DFT results

BaCuInF7 in P21/c, No. 14 (temperature: 300) was studied in Boltzmann equation in the hybrid HSE06, where its mean width of the phonons, as a share of their frequency, in HSE06 at 300 K equals 13.0 %.